According to PBEsol, B$_7$N$_5$P$_2$ (space group #160) has a cell volume (hexagonal axes, 42 atoms) of 307.9 Å³. According to PBEsol, Cd2HgZn2SeS4 (space group Cm) has a cell volume of 472.6 Å³ and a number of formula units Z of 2. According to r2SCAN, HfZrPt (space group Pnma) has a cell volume (Z = 4) of 246.8 Å³. At the r2SCAN level, SrCaAu$_2$ (space group #38) shows a cell volume of 219.0 Å³ and a number of formula units Z of 2. According to HSE06+D3, C$_8$H$_8$Br$_4$ (space group #14) has a cell volume of 554.3 Å³ and a number of atoms in the cell of 40. At the r²SCAN-L level, Ir3Ga2Al (space group P4/mmm) shows a cell volume (Z = 1) of 83.63 Å³ and a volume per atom of 13.94 Å³. According to MACE-MPA-0 (machine-learned potential), Ru$_2$TaNbO$_8$ (space group #71) has a cell volume of 279.7 Å³ and a number of formula units Z of 2. According to r2SCAN, Co2BeSi (space group Fm-3m) has a cell volume (16 atoms) of 150.1 Å³. According to r2SCAN, CuTa$_2$(P$_2$O$_7$)$_3$ (space group #14) has a cell volume (Z = 2) of 787.8 Å³. At the r2SCAN level, Pt$_6$ZnIn (space group #123) shows a cell volume of 123.8 Å³, a number of formula units Z of 1 and a volume per atom of 15.48 Å³. At the r2SCAN level, SrAcIn (space group #194) shows a cell volume of 224.8 Å³ and a number of formula units Z of 2. According to LDA, W$_3$MoO$_{12}$ (space group #99) has a cell volume of 218.1 Å³ and a number of formula units Z of 1. According to r2SCAN, RuAl$_2$ (space group #139) has a cell volume (6 atoms) of 82.22 Å³. At the r2SCAN level, Li$_{13}$W$_{15}$N$_{28}$ (space group #147) shows a cell volume of 532.0 Å³ and a number of atoms in the cell of 56. According to TPSS, Nb$_2$AuC (space group #194) has a cell volume of 120.8 Å³ and a number of formula units Z of 2. According to r2SCAN, ErTl (space group #221) has a cell volume (Z = 1) of 52.32 Å³ and a volume per atom of 26.16 Å³.